With r2SCAN+rVV10, we obtain for Mg4N24OP12Zn4 [R3m] a total spin moment of 0.00 μB/formula unit.
With DFT-r2SCAN, we obtain for GeLa2Rh2 [C2/c] a total spin moment of 0.00 μB/formula unit.
Calculations on B2HfOs2 [Fddd] with DFT-r2SCAN yield a total spin moment of 0.00 μB/formula unit.
Calculations on CaCu3O12V4 [R-3] with r2SCAN+U yield a total spin moment of 1.0 μB/formula unit.
Calculations on Be2FeO8P2 [P-4] with r2SCAN+U (remark: the magnetic order is undecided) yield a total spin moment of 4.00 μB/formula unit.
With r2SCAN+rVV10, we obtain for K2Se3Te [P2_13] a total spin moment of 0.00 μB/formula unit.
With DFT-HSE06, we obtain for KNiO4Ru [Pm] a total spin moment of 1.00 μB/formula unit.
With rSCAN, we obtain for HfO8Ti2V [Cmm2] (remark: another spin order may be lower) a total spin moment of 1.00 μB/formula unit.
Calculations on O4SbYb [I4_1/amd] with DFT-r2SCAN yield a total spin moment of 1.00 μB/formula unit.
With DFT-r2SCAN, we obtain for Sc2CrWO6 [R32] a total spin moment of 0.00 μB/formula unit.
With DFT-PBEsol, we obtain for AgCu3Ni [Cm] a total spin moment of 0.00 μB/formula unit.
Calculations on CoPt2W [Cmcm] with AM05 yield a total spin moment of 0.36 μB/formula unit.